DFT results

- YbCs2F5 (space group No. 12): r2SCAN site moments (Yb) 0.96 μB
- CuMnO3 (space group Imm2): r2SCAN+U largest atomic moment 2.56 μB, magnetisation 0.50 T, lead of parallel spins over the best other order -60.7 meV per magnetic atom
- Sn2CoFeLa6 (space group No. 107): r2SCAN theoretical band gap 0.00 eV
- V2Ba2RbF11 (space group No. 139): r2SCAN+U Curie Weiss temperature -51 K
- glassy (Al2O3)0.613(ZrO2)0.387: r2SCAN+rVV10 (remark: a learned potential made the glass) electronic dielectric constant 3.29, static dielectric constant 11.9
- FrBiS2 (space group R-3m): r2SCAN+rVV10 distance to the next valence band 0.65 eV
- TcK2I2Br4 (space group No. 12): r2SCAN+rVV10 electrons per atom (filled shells, Br 4p) 5.4, band centre from the valence band top (filled shells, Br 4p) -1.84 eV
- Co2W5CrMo4 (space group No. 12): PET-OMat-S (machine-learned potential) volume 15.2 Å³ per atom